First-principles data

DFT-r2SCAN predicts that γ-CuI (space group F-43m, No. 216) has a magnetic moment of 0.00 μB/formula unit.

DFT-r2SCAN predicts that K2PdRhF6 (space group I4/m, No. 87) (remark: the magnetic order is undecided) has a net moment per formula unit of 1.0 μB.

r2SCAN+U gives RbNaNpF6 (space group P-31c) a total spin moment of 3.00 μB/formula unit.

r2SCAN+rVV10 gives Lu2Te3 (space group C2/m, No. 12) a magnetic moment per formula unit of 0.00 μB.

DFT-r2SCAN gives Pd2Pt2Ni3 (space group Cmmm, No. 65) (remark: another spin order may be lower) a total magnetic moment per formula unit of 3.53 μB.

r2SCAN+U gives CsTiW2O8 (space group C2/m, No. 12) a total magnetic moment of 0.00 μB per formula unit.

DFT-r2SCAN gives AlB2-type ZrB2 (space group P6/mmm, No. 191) a net moment of 0.00 μB/formula unit.

DFT-r2SCAN predicts that Pd7Ga2O10 (space group P2/m, No. 10) has a magnetic moment of 0.00 μB/formula unit.

r2SCAN+U gives K2Ni3TeO8 (space group P21/c, No. 14) (remark: the magnetic order is undecided) a net magnetic moment of 4.00 μB/formula unit.

DFT-r2SCAN predicts that SrNi2Ge2 (space group I4/mmm) has a total magnetic moment of 0.00 μB/formula unit.

DFT-r2SCAN predicts that MgSc2Co (space group P4/mmm) has a total magnetic moment of 1.05 μB/formula unit.

PBE+U predicts that CaFe4O7 (space group C2/c) has a net magnetic moment of 0.00 μB/formula unit.

DFT-PBEsol predicts that W2Ru3Os3 (space group P-3m1, No. 164) has a magnetic moment of 0.00 μB/formula unit.

DFT-PBE gives Ag4PdCoSn2 (space group Pm) (remark: doubtful: it relaxed to a cell whose proportions differ from the given one's by over 8%; another spin order may be lower) a magnetic moment of 1.57 μB/formula unit.

DFT-PBEsol predicts that HfV3O8 (space group C2/m, No. 12) (remark: another spin order may be lower) has a total spin moment of 3.0 μB per formula unit.

DFT-r2SCAN predicts that Cs2CuS2 (space group I4/mmm, No. 139) (remark: the magnetic order is undecided) has a magnetic moment of 1.0 μB/formula unit.

SCAN predicts that PbCrF6 (space group Fm-3m) (remark: another spin order may be lower) has a total magnetic moment of 2.0 μB/formula unit.

r2SCAN+rVV10 predicts that Be3HCl5 (space group Cc, No. 9) has a magnetic moment per formula unit of 0.00 μB.

DFT-PBEsol gives TaTi2O6 (space group P-31m, No. 162) a net magnetic moment of 0.51 μB per formula unit.

DFT-r2SCAN predicts that YZr3N4 (space group C2/m, No. 12) has a net moment per formula unit of 0.00 μB.

DFT-r2SCAN gives TiFeCoSi (space group F-43m, No. 216) a total spin moment per formula unit of 0.00 μB.

AM05 predicts that IrRh5Ni3 (space group P31m) (remark: another spin order may be lower) has a magnetic moment per formula unit of 1.41 μB.

DFT-r2SCAN predicts that Ce2Ni4Al3 (space group Cmce, No. 64) has a net moment per formula unit of 0.00 μB.

vdW-DF3-opt2 predicts that LiBa2Pd (space group P63/mmc, No. 194) has a total spin moment of 0.00 μB/formula unit.